Calculated properties

Ba3In2WO9 (P-3m1) | r2SCAN | energy above hull: 8 meV/atom | cohesive energy: 5.57 eV/atom | density: 7.42 g/cm³ | formation energy with spin-orbit coupling: -2.603 eV/atom
Sc$_2$InAl$_2$N$_5$ (P$\bar{1}$, No. 2) | PBEsol | formation energy: -1.24 eV per atom
Sc$_7$GaS$_5$ (Cmcm, No. 63) | r2SCAN | electrons per atom (filled shells, Sc 3d): 1.9 | band centre from the Fermi level (filled shells, Sc 3d): -2.87 eV | electrons per atom (filled shells, Ga 4s): 1.3 | band centre from the Fermi level (filled shells, Ga 4s): -6.35 eV | electrons per atom (filled shells, Ga 4p): 2.8 | band centre from the Fermi level (filled shells, Ga 4p): -1.78 eV
Cs$_4$Mg$_3$Br$_4$Cl$_6$ (Cmce, No. 64) | r2SCAN | electronic permittivity: 2.66 | lowest optical vibration at Γ: 24 cm⁻¹ | highest vibration at Γ, with the longitudinal shift: 342 cm⁻¹
Li$_2$ZnSiS$_4$ (I$\bar{4}$, No. 82) | r2SCAN | density: 2.53 g/cm³ | energy above competing phases: -24 meV/atom | cohesive energy: 3.80 eV/atom
Hf$_4$In$_3$ (P6/mmm, No. 191) | r2SCAN | mean Bader charge (Hf): 0.64 e | mean Bader charge (In): -0.85 e
Ba$_2$Mn$_2$O$_5$ (Imma, No. 74), u: 10.0, double counting: following, bands: pbesol, kelvin: 600 | PBEsol+DMFT at 600 K with U = 10 eV | magnetic ions' share of the states at the poorer edge of the gap by DMFT, taken as 0 if there is no gap or a wide band sets it: 0.00 %
SrAg2GeS4 (I222) | r2SCAN | hole mass (along a): 0.35 m_e | hole mass (along b): 0.40 m_e | hole mass (along c): 0.88 m_e
Ru2Al3 (I4/mmm), Co substituting for Ru, 1 in 10 | r2SCAN | substitution energy: 0.76 eV
KH$_2$PO$_4$ (potassium dihydrogen phosphate) (Fdd2, No. 43) | r2SCAN | bulk over shear modulus: 1.73 | longitudinal sound speed: 4.68 km/s | transverse sound speed: 2.67 km/s | mean sound speed: 2.97 km/s | Debye temperature: 385 K | minimum lattice thermal conductivity: 1.1 W/(m K); vs lab value: KH2PO4 (I-42d): longitudinal speed of sound = 5.5 km/s, Debye temperature = 237 K (from elastic constants)
LaLuCu$_2$O$_6$ (R32, No. 155) | optB88-vdW (remark: doubtful: it includes the strain energy of another functional's geometry) | formation energy: -2.25 eV per atom
SnSi$_3$ (Cmcm, No. 63), (100) in-plane biaxial strain of -2.25%, no out-of-plane cell relaxation | TASK | density of states within about 0.2 eV of the Fermi level: 0.163 states/eV per atom
LaNiAlN (P4/nmm) | r2SCAN | states at the Fermi level per eV per atom of its element (La 5d): 0.34 | states at the Fermi level per eV per atom of its element (La 4f): 0.063 | states at the Fermi level per eV per atom of its element (Ni 3d): 0.45 | states at the Fermi level per eV per atom of its element (Al 3p): 0.28 | states at the Fermi level per eV per atom of its element (N 2p): 0.14
AuIn$_2$SnBi (P3m1, No. 156), (0001) biaxial strain, ε = +1.5% | PET-OMat-S (machine-learned potential) | volume: 28.7 Å³ per atom
CaWO$_4$(001) covered by CaCO$_3$(10$\bar{1}$4) | r2SCAN+rVV10 | work of separation: 0.77 J/m² | shortest distance across: 2.29 Å | interface dipole: -0.36 eV
LaAs$_5$ (P2$_1$/m, No. 11) | r2SCAN | elastic constant (C46): 1.5 GPa